First-principles data

r2SCAN+rVV10 run on GeBi2Po4 [R-3m, no. 166] finished: formation energy = -0.09 eV per atom
r2SCAN with HSE06 band edges run on Ga2SbP [I-42d, no. 122], P-on-Ga antisite defect finished: transition level above valence band (+2/+1) = 0.41 eV, transition level below conduction band (+2/+1) = 1.19 eV, transition level above valence band (+1/0) = 0.76 eV, transition level below conduction band (+1/0) = 0.84 eV, transition level above valence band (0/-1) = 1.25 eV, transition level below conduction band (0/-1) = 0.34 eV
r2SCAN with HSE06 band edges run on MgBeO2 [Pna21, no. 33], N substitutional on O, 4a site at (0.11, 0.15, 0.43) finished: transition level above valence band (+3/+2) = 0.56 eV, transition level below conduction band (+3/+2) = 5.99 eV, transition level above valence band (+2/+1) = 0.88 eV, transition level below conduction band (+2/+1) = 5.67 eV, transition level above valence band (+1/0) = 1.48 eV, transition level below conduction band (+1/0) = 5.07 eV
r2SCAN+rVV10 run on hcp Os(0001)/hexagonal SrPd5(0001) junction finished: work of separation = 4.43 J/m², shortest distance across = 2.71 Å, contact potential = 0.405 eV